Zn2Zr (cubic, Fd-3m, Z = 8, X-ray diffraction) was studied experimentally, and its unit-cell volume equals 404.6 Å³.
UO2 (fluorite, Fm-3m, 12 atoms per cell) was studied experimentally, and its unit-cell volume equals 163.8 Å³.